CePu3P4 (Cmmm) by DFT (r2SCAN) -> abs(m_spin) on Ce (SOC) 0.76 μB, abs(m_spin) on Pu (SOC) 4.46 μB, abs(m_spin) on P (SOC) 0.12 μB, net spin magnetisation including spin-orbit coupling 15.25 μB per formula unit
ordered Mg0.8Cd0.2Te (I-4) by DD-RSH-CAM with spin-orbit coupling -> calculated bandgap 3.29 eV
Al2GeTe4 (I-4) by r2SCAN and r2SCAN+rVV10 -> ordinary refractive index 3.144, n_c 2.838
Sc3Co3Ga8 (Immm) by DFT (r2SCAN) -> calculated bandgap 0.00 eV
Ca-Ni-Ga-Sn compound Ca2Ni4Ga3Sn (P-4m2), tin-119 Mössbauer spectra by DFT (r2SCAN) -> isomer shift (IS) at the Sn site relative to CaSnO3 or SnO2 1.71 mm/s, quadrupole splitting ΔE_Q of Sn 0.77 mm/s, principal component of the electric field gradient at the tin site -9.33 ×10²¹ V/m², EFG asymmetry parameter η at the Sn site 0.00
C13H8Br3NO (P-1) by r2SCAN+rVV10 -> closest H–O contact distance 1.02 Å, closest C–H contact distance 1.08 Å, closest C–N contact distance 1.29 Å, closest C–O contact distance 1.33 Å, nearest-neighbour spacing d(C–C) 1.38 Å, closest C–Br contact distance 1.89 Å
Ac-Cu-Ga compound AcCuGa6 (P4/mmm) by DFT (r2SCAN) -> nearest-neighbour spacing d(Ga–Ga) 2.49 Å, closest Cu–Ga contact distance 2.57 Å, closest Ac–Ga contact distance 3.39 Å
Sr-Pt-Ga compound Sr3Pt8Ga (R3m) by DFT (r2SCAN) -> Sr 4d contribution to N(E_F) in states per eV per Sr atom 0.14, Pt 5d contribution to N(E_F) in states per eV per Pt atom 0.36, Ga 4s contribution to N(E_F) in states per eV per Ga atom 0.016, Ga 4p contribution to N(E_F) in states per eV per Ga atom 0.29
strontium neptunium iridium oxide SrNpIrO6 (P-31c) by r2SCAN+U -> energy above the convex hull 110 meV atom⁻¹, volumetric mass density 7.53 g/cm^3
Zr12AgAl3 (P4/mmm) by DFT (r2SCAN) -> formation energy -0.23 eV atom⁻¹
NiCuSn2 (P-3m1) by DFT (r2SCAN) -> unit-cell edge length a 4.019 Å, c-axis lattice parameter 5.063 Å, volumetric mass density 8.431 g/cm^3, mean nearest-neighbor separation 2.568 Å, minimum nearest-neighbour distance 2.532 Å
ZrxNb1−xO2 (x = 0.625) (P2_1/c), configurationally random alloy by hybrid DFT (HSE06) -> calculated bandgap 1.26 eV
Al5As2P3 (R3m), -0.75% biaxial strain in the (0001) plane by hybrid DFT (HSE06) -> calculated direct gap E_g,dir 2.999 eV, E_strain 1.435 meV atom⁻¹, direction-averaged in-plane stress σ_ip (positive for tension) -1.443 GPa
ordered TiTa0.5Nb0.5Co2Al2 (Cm) by PET-OMat-S (machine-learned potential) -> volume per atom 14.1 Å3/atom
scandium iridium aluminum silicide Sc2Ir4AlSi3 (P-4m2) by DFT (r2SCAN) -> formation energy -1.02 eV atom⁻¹
Ba2MnO4 (I4/mmm) by DFT (r2SCAN) -> formation energy -2.66 eV atom⁻¹
CuIn2PS2 (I-4m2) by PET-OMat-S (machine-learned potential) -> softest optical mode frequency at q = 0 (negative if unstable) 56.23 cm-1, average lattice thermal conductivity at 300 K 8.086 W m-1 K-1, lattice thermal conductivity perpendicular to the c axis at 300 K 8.777 W m-1 K-1, lattice thermal conductivity in the c direction at 300 K 6.706 W m-1 K-1, average lattice thermal conductivity of the isotopically pure crystal at 300 K 8.111 W m-1 K-1
Mg2Li2P3O9N (P2_13), O vacancy, Wyckoff position 12b at (0.01, 0.89, 0.21) by r2SCAN with HSE06 band edges (remark: further charges may be stable) -> (2+/0) defect level above the top of the valence band 2.56 eV, (2+/0) defect level below the bottom of the conduction band 4.89 eV, (0/−) defect level above the top of the valence band 5.96 eV, (0/−) defect level below the bottom of the conduction band 1.49 eV, (−/2−) defect level above the top of the valence band 6.70 eV, (−/2−) defect level below the bottom of the conduction band 0.75 eV
ordered Mg0.75Zn0.25O (Cmmm), Li-for-Zn substitution by DD-RSH-CAM (remark: further charges may be stable) -> (+/−) defect level above the top of the valence band 1.35 eV, (+/−) defect level below the bottom of the conduction band 5.79 eV
K3Tl3CaBr8 (R-3m) by r2SCAN+rVV10 -> calculated direct band gap with SOC 3.61 eV
scandium bismuth selenide Sc5Bi4Se (I4/mmm), (100) facet, 8.3 Å thick by DFT-PBEsol -> WF 3.90 eV
La-Ni-Ga compound LaNiGa3 (Cmmm) by DFT (r2SCAN) -> volumetric mass density 6.83 g/cm^3, energy relative to the most stable decomposition products 183 meV atom⁻¹, cohesive energy per atom 3.90 eV atom⁻¹, total DOS at the Fermi energy 0.79 per eV per atom
ordered Cd0.5Hg0.5SnSe (Pmma), 2/2 SL by hybrid DFT (HSE06) (remark: doubtful) -> electronic DOS in a window of about ±0.4 eV centered on the Fermi energy 0.145 states/eV per atom
film of Pd4S(100) on Cu3NbSe4(110) by r2SCAN+rVV10 (remark: this method failed a lab check: work of separation) -> work of separation 1.63 J/m^2
cesium silver barium chloride Cs2AgBaCl5 (Cmc2_1) by r2SCAN+rVV10 -> volume per atom 33.6 Å3/atom
Au6GeBi2 (P-3m1) by DFT (r2SCAN) -> interband ε_2 at 3 eV 13, interband ε_2 at 5 eV 6.1
barium ruthenium oxide BaRuO5 (R-3c) by hybrid DFT (HSE06) -> calculated minimum direct energy gap 2.20 eV, calculated band gap including spin-orbit coupling 2.07 eV
TiNbMoPt (F-43m), on the lattice of TiNbMoCo by DFT (r2SCAN) -> mean nearest-neighbor separation 2.690 Å, average Pt-site bond length (8 nearest neighbors) 2.690 Å
Ba2O3H2 (C2/m) by DFT (r2SCAN) -> volume per atom 15.3 Å3/atom
ScZn2SbO6 (R3), T = 300 K by DFT (r2SCAN) -> 3rd-order/2nd-order force ratio in percent for thermal displacements with classical statistics 16, four-phonon scattering as a percentage of all scattering of heat-carrying phonons 17, off-diagonal contribution to lattice thermal conductivity in percent 10
Cs-Rb-Ga-Bi compound Cs2RbGaBi2 (Ibam) by r2SCAN+rVV10 -> m_e* 0.12 m_0
C4H12Cl4S2Zr (Cc) by r2SCAN+rVV10 -> energy above the convex hull 10 meV atom⁻¹, cohesive energy per atom 3.94 eV atom⁻¹, volumetric mass density 1.83 g/cm^3